Q: What does DFT (r2SCAN) give for the AuGa<sub>2</sub> crystal?
A: The ΔV/V on formation from the elements is 1.47 %, the enthalpy of formation is -65.16 kJ/mol, the formation energy relative to competing phases is -23.01 kJ/mol, the Young's modulus (Y) is 52.100 GPa, the volume modulus of elasticity is 86.5 GPa and the isotropic shear modulus G is 18.6 GPa.

Task: estimate the PBEsol+DMFT result for Al2 C2 Hf1 V3 [P3m1, no. 156].
Answer: Sommerfeld coefficient γ 11.944 mJ/(mol K²)

Task: estimate the DFT (r2SCAN) result for Co1 Cr1 P1 [P-62m, no. 189].
Answer: energy above the convex hull 15 meV/atom, E<sub>coh</sub> 4.41 eV/atom, density of states at the Fermi level 0.68 per eV per atom, bare linear specific-heat coefficient γ<sub>b</sub> 4.80 mJ/(mol K²) and density 6.85 g/cm3

Q: What does DFT (r2SCAN) give for Ir2 Si2 Zr1 [I4/mmm, no. 139]?
A: The energy above the convex hull is 17 meV/atom, the E<sub>coh</sub> is 6.85 eV/atom, the density of states at the Fermi level is 0.31 per eV per atom, the bare linear specific-heat coefficient γ<sub>b</sub> is 3.70 mJ/(mol K²), the density is 11.41 g/cm3 and the DFT+SOC formation energy is -0.982 eV/atom.

Task: estimate the DFT (r2SCAN) result for TiCuAl2 [P4/mmm].
Answer: energy above the convex hull 0.0 meV/atom, E<sub>coh</sub> 4.35 eV/atom, density of states at the Fermi level 0.43 per eV per atom, bare linear specific-heat coefficient γ<sub>b</sub> 4.04 mJ/(mol K²) and density 4.75 g/cm3

Task: estimate the PBEsol+DMFT result for Co1 Ni3 [I4/mmm, no. 139].
Answer: Sommerfeld coefficient γ 109.80 mJ/(mol K²)

Task: estimate the r²SCAN+U result for Ag1 Cd1 Cl6 Mn1 [P-31c, no. 163].
Answer: energy above the convex hull 26 meV/atom, density of states at the Fermi level 0.25 per eV per atom, bare linear specific-heat coefficient γ<sub>b</sub> 5.31 mJ/(mol K²) and density 3.86 g/cm3

Task: estimate the r²SCAN+rVV10 result for Ba1 Sb1 Sn1 [P-6m2, no. 187].
Answer: energy above the convex hull 104 meV/atom, E<sub>coh</sub> 3.56 eV/atom, density of states at the Fermi level 0.45 per eV per atom, bare linear specific-heat coefficient γ<sub>b</sub> 3.21 mJ/(mol K²), density 5.81 g/cm3 and DFT+SOC formation energy -0.736 eV/atom

Q: What does DFT (r2SCAN) give for In2 O4 Sr1 [Pnma, no. 62]?
A: The vibrational entropy S<sub>vib</sub> at T = 50 K is 9.1 J/(mol K), the vibrational entropy S<sub>vib</sub> at T = 100 K is 38.5 J/(mol K), the vibrational entropy S<sub>vib</sub> at T = 200 K is 102.2 J/(mol K), the vibrational entropy S<sub>vib</sub> at T = 298 K is 155.4 J/(mol K), the vibrational entropy S<sub>vib</sub> at T = 600 K is 264.6 J/(mol K) and the vibrational entropy S<sub>vib</sub> at T = 1000 K is 351.4 J/(mol K).

Task: estimate the DFT (r2SCAN) result for Fr1 O6 Pt1 Te1 [P312, no. 149].
Answer: energy above the convex hull 6 meV/atom, density of states at the Fermi level 0.09 per eV per atom, bare linear specific-heat coefficient γ<sub>b</sub> 1.98 mJ/(mol K²), density 6.42 g/cm3 and DFT+SOC formation energy -1.021 eV/atom

Task: estimate the DFT (r2SCAN) result for Cs1 O8 Te1 V2 [P-3, no. 147].
Answer: energy above the convex hull 63 meV/atom, E<sub>coh</sub> 4.97 eV/atom, density of states at the Fermi level 0.34 per eV per atom, bare linear specific-heat coefficient γ<sub>b</sub> 9.6 mJ/(mol K²), density 3.87 g/cm3 and DFT+SOC formation energy -2.043 eV/atom

Task: estimate the PBEsol+DMFT result for Ni3S [Cmcm] (on the lattice of Pd3S).
Answer: Sommerfeld coefficient γ 170.48 mJ/(mol K²)

Task: estimate the DFT (r2SCAN) result for Sc1 Sn4 V6 [R-3m, no. 166].
Answer: energy above the convex hull 31 meV/atom, E<sub>coh</sub> 4.33 eV/atom, density of states at the Fermi level 0.45 per eV per atom, bare linear specific-heat coefficient γ<sub>b</sub> 11.6 mJ/(mol K²), density 7.13 g/cm3 and DFT+SOC formation energy -0.235 eV/atom

Task: estimate the DFT (r2SCAN) result for Zr3S4 [P-1].
Answer: energy above the convex hull 35 meV/atom, E<sub>coh</sub> 5.96 eV/atom, density of states at the Fermi level 0.34 per eV per atom, bare linear specific-heat coefficient γ<sub>b</sub> 5.53 mJ/(mol K²) and density 4.79 g/cm3

Q: What does DFT (r2SCAN) give for Cu3 Sn1 [P6<sub>3</sub>/mmc, no. 194]?
A: The Cv (T = 50 K) is 37.6 J/(mol K), the Cv (T = 100 K) is 73.6 J/(mol K), the Cv (T = 200 K) is 92.0 J/(mol K), the Cv (T = 298 K) is 96.0 J/(mol K), the Cv (T = 600 K) is 98.8 J/(mol K) and the Cv (T = 1000 K) is 99.6 J/(mol K).
In the lab, Cu3 Sn1 (phase not stated) shows a heat capacity of 101 J/(mol K) (298 K).

Q: What does DFT (r2SCAN) give for calcium ferrite-type NaRh<sub>2</sub>O<sub>4</sub>?
A: The energy above the convex hull is 0.0 meV/atom, the E<sub>coh</sub> is 4.54 eV/atom, the density of states at the Fermi level is 0.18 per eV per atom, the bare linear specific-heat coefficient γ<sub>b</sub> is 2.87 mJ/(mol K²) and the density is 6.63 g/cm3.

Q: What does PBEsol+DMFT give for the (100) surface of V2GeO6 [C2/m] (6.9 Å film)?
A: The Sommerfeld coefficient γ is 74.529 mJ/(mol K²).

Q: What does r²SCAN+rVV10 give for Ba2 S1 Sb2 Sc2 [I4/mmm, no. 139]?
A: The energy above the convex hull is 49 meV/atom, the E<sub>coh</sub> is 4.53 eV/atom, the density of states at the Fermi level is 0.94 per eV per atom, the bare linear specific-heat coefficient γ<sub>b</sub> is 15.54 mJ/(mol K²), the density is 5.03 g/cm3 and the DFT+SOC formation energy is -1.451 eV/atom.

Q: What does PET-OMAD-S (machine-learned potential) give for ilmenite MgSnO<sub>3</sub>?
A: The mean coefficient of linear thermal expansion at T = 300 K is 7.779 ppm/°C, the Grüneisen γ(300 K) is 1.223, the heat capacity C<sub>p</sub> at 300 K is 95.85 J/(mol K) and the third-law entropy at 298.15 K is 84.65 J/(mol K).

Task: estimate the DFT (r2SCAN) result for Ce2 N6 Np1 U1 [P2<sub>1</sub>/c, no. 14].
Answer: energy above the convex hull 10 meV/atom, E<sub>coh</sub> 6.25 eV/atom, density of states at the Fermi level 0.26 per eV per atom, bare linear specific-heat coefficient γ<sub>b</sub> 6.2 mJ/(mol K²), density 9.49 g/cm3 and DFT+SOC formation energy -1.645 eV/atom

Q: What does DFT (r2SCAN) give for Fe1 Ni4 Zr1 [F-43m, no. 216]?
A: The energy above the convex hull is 65 meV/atom, the E<sub>coh</sub> is 5.09 eV/atom, the density of states at the Fermi level is 0.47 per eV per atom, the bare linear specific-heat coefficient γ<sub>b</sub> is 6.66 mJ/(mol K²) and the density is 8.42 g/cm3.

Task: estimate the PBEsol+DMFT result for Ti6HfTa2In3 [Cmmm].
Answer: Sommerfeld coefficient γ 38.78 mJ/(mol K²)

Q: What does DFT (r2SCAN) give for Co1 Fe1 Ge1 Ti1 [F-43m, no. 216]?
A: The energy above the convex hull is 82 meV/atom, the E<sub>coh</sub> is 4.87 eV/atom, the density of states at the Fermi level is 0.27 per eV per atom, the bare linear specific-heat coefficient γ<sub>b</sub> is 2.56 mJ/(mol K²) and the density is 7.98 g/cm3.

Q: What does DFT (r2SCAN) give for Ni3 S3 Zr1 [R-3, no. 148]?
A: The energy above the convex hull is 72 meV/atom, the E<sub>coh</sub> is 4.94 eV/atom, the density of states at the Fermi level is 0.23 per eV per atom, the bare linear specific-heat coefficient γ<sub>b</sub> is 3.78 mJ/(mol K²) and the density is 5.79 g/cm3.